Compound  Symmetry  Method  Remark  Result
Fe₃Pt₆MnNi₂  C2/m, monoclinic  rev-vdW-DF2  not the ground state  net magnetic moment 16.58 μB per formula unit
Na3Sb(AsF6)2F6  R-3  r2SCAN meta-GGA  -  net magnetic moment 0.00 μB per formula unit
MnFePtAl  F-43m, cubic  DFT-LDA  -  net magnetisation per formula unit 4.03 μ_B
Li₂InAlTe₄  Pc, monoclinic  r2SCAN+rVV10  -  total magnetic moment per formula unit 0.00 μB
Ta₄FeNiB₄  P4/mnc, tetragonal  r2SCAN meta-GGA  -  net magnetisation per formula unit 0.00 μ_B
Mg₁₅Al  P-6m2, hexagonal  r2SCAN meta-GGA  -  magnetic moment per formula unit 0.00 μB
MnIrCoPb  F-43m, cubic  TPSS  another spin order may be lower  magnetic moment per formula unit 5.08 μB
K₄₀BiCu₇O₁₆Se₈  Imm2, orthorhombic  HSEsol  -  total magnetic moment 0.00 μB/formula unit
MgHg₂ZnS₄  I-4, tetragonal  r2SCAN+rVV10  -  magnetic moment 0.00 μB/formula unit
Hf2TiNbGe2  P42/mmc  r2SCAN meta-GGA  -  net moment per formula unit 0.00 μB
BaCoTaO₅  C2/c, monoclinic  N12  other calculations of this phase find no net moment  total spin moment 4.0 μB per formula unit
YZr₂Pt₂CuSb₄  Cc, monoclinic  r2SCAN meta-GGA  -  magnetic moment 0.00 μB/formula unit
Pd₃Bi  I4/mmm, tetragonal  r2SCAN meta-GGA  -  net magnetisation per formula unit 0.00 μ_B
TaNbWVS₈  Pmm2, orthorhombic  r2SCAN+D3(BJ)-ATM  doubtful; another spin order may be lower  total spin moment 2.31 μB per formula unit
Rh₄AgIn₂₄Sn₄  P4/m, tetragonal  r2SCAN meta-GGA  -  net magnetic moment 0.00 μB per formula unit
Co5Ni  P2/m  r2SCAN+rVV10  another spin order may be lower  magnetic moment per formula unit 9.66 μB